compound; symmetry; theory; remark; site-resolved spin magnetic moment of Fe [μB]; expt.
szomolnokite (FeSO4·H2O); No. 15; PBEsol; -; 3.31; -
alpha-ferrous orthosilicate; -; PBE0; -; 3.49; ordered moment 3.9 μB (olivine, for Fe, Fe II site, neutron diffraction)
Fe3Al2Si3O12; No. 230; PBE+U; -; 3.54; -
Tb3Fe5O12; Ia-3d; BLYP; 4f moments left out; 3.55; -